{"formula": "In2Ge2O7", "sg": "Fd-3m", "xc": "r2SCAN", "electron polaron coupling constant α": 1.33, "electron polaron binding energy Ep [meV]": 84, "effective mass of the electron polaron [m₀]": 0.29, "Fröhlich α (holes)": 5.46, "E_bind of the hole polaron [meV]": 369, "averaged LO-phonon energy ELO [meV]": 62}